DFT results

Task: estimate the r²SCAN result for Ga$_6$La$_2$Sr in P6/mmm.
Answer: energy above the ground-state hull 10 meV atom⁻¹, E$_{coh}$ 3.70 eV/atom, N(E$_F$) 0.47 per eV per atom, bare electronic specific heat coefficient γ 9.90 mJ/(mol K²) and mass density 5.93 g/cc

Q: What does r2SCAN+rVV10 give for Bi$_5$LiNa$_4$ in P4/mmm?
A: The energy above the ground-state hull is 3 meV atom⁻¹, the E$_{coh}$ is 2.28 eV/atom, the N(E$_F$) is 0.32 per eV per atom, the bare electronic specific heat coefficient γ is 7.6 mJ/(mol K²), the mass density is 7.07 g/cc and the spin-orbit-corrected formation energy per atom is -0.397 eV/atom.